Calculated properties

intermetallic Hf4Al in I4/m by DFT-PBEsol → density of states within about 0.2 eV of the Fermi level 1.182 states/eV per atom, shear modulus (Hill average) 52.83 GPa, Young's modulus (Hill average) 136.6 GPa, elastic constant C11 164.6 GPa, elastic constant C12 82.31 GPa, elastic constant C13 86.50 GPa
intermetallic Zr2MoPd in P4/mmm by DFT-r2SCAN → absorption of a small sphere in water (400 to 700 nm) 12 μm²/μm³, absorption of a small sphere in water (700 to 1350 nm) 4.6 μm²/μm³
yttrium scandium oxide (Y3ScO6) in Cmc21, Sc_{i} defect by r²SCAN with HSE06 band edges (remark: further charges may be stable) → zero phonon line (hole capture at charge +2) 3.66 eV, relaxation energy (hole capture at charge +2) 0.92 eV, mean phonon energy (hole capture at charge +2) 64 meV, lower bound on the Huang Rhys factor (hole capture at charge +2) 14.3, emission peak if radiative (hole capture at charge +2) 2.74 eV
strontium peroxide in Cmcm, +2.25% uniaxial strain along [001] by DFT-r2SCAN → lowest optical phonon at the zone centre (negative if imaginary) 91.04 cm⁻¹, mean electronic relative permittivity 2.668, long-wavelength refractive index (mean over directions) 1.633